[HSE06+SOC] In2SeS2 (I41md), hole carriers: Seebeck coefficient (1e+18 cm⁻³ doping, 300 K) = 566 μV/K, Seebeck coefficient (1e+19 cm⁻³ doping, 300 K) = 372 μV/K, Seebeck coefficient (1e+20 cm⁻³ doping, 300 K) = 209 μV/K, Seebeck coefficient (1e+21 cm⁻³ doping, 300 K) = 109 μV/K
[r²SCAN+rVV10] fcc Au(111) on orthorhombic BaBr2(100): shortest nearest-neighbour distance across the interface = 2.74 angstrom, interfacial dipole energy = 0.334 eV
[DFT (r2SCAN)] Ti9Zn2Al (P4/mmm): imaginary part of the interband dielectric function at 0.5 eV = 76, imaginary part of the interband dielectric function at 0.75 eV = 64, imaginary part of the interband dielectric function at 1 eV = 50, imaginary part of the interband dielectric function at 1.25 eV = 38, imaginary part of the interband dielectric function at 1.5 eV = 29, imaginary part of the interband dielectric function at 2 eV = 20
[r²SCAN+U] Cu3TiCl2F6 (P-1): magnitude of C_Q(Cl) = 18.9 MHz, maximum chlorine nuclear quadrupole resonance (NQR) frequency = 10.7 MHz
[DFT (r2SCAN)] CsHg (P-1): stiffness coefficient c45 = -0.1 GPa, stiffness coefficient c46 = 0.1 GPa, stiffness coefficient c56 = -1.5 GPa
[DFT (r2SCAN)] Y6AsS5 (C2/m): imaginary part of the interband dielectric function at 3 eV = 1.5, imaginary part of the interband dielectric function at 5 eV = 4.6
[r²SCAN+SOC] SrCuScS3 (Cmcm), hole carriers (remark: The undoped crystal's own electrons and holes change the coefficient by 10 μV/K or more up to 10¹⁸ per cm³ at 900 K, and the second set's often at heavier doping and lower temperature too. Those values hang on the gap, and on giving electrons and holes the same relaxation time. r2SCAN usually makes a gap too narrow): (S²σ/τ)_max at T = 300 K subject to abs(S) ≥ 100 μV/K = 7.1 ×10¹⁰ W/(m K² s)
[DFT (r2SCAN)] MgPtTeO6 (P-31c): n(Pt 5d) per atom summed over filled states = 7.6, platinum 5d band centre (filled states only, valence band top at zero) = -3.69 eV, n(Te 5s) per atom summed over filled states = 0.8, tellurium 5s band centre (filled states only, valence band top at zero) = -10.11 eV, n(Te 5p) per atom summed over filled states = 1.2, tellurium 5p band centre (filled states only, valence band top at zero) = -6.28 eV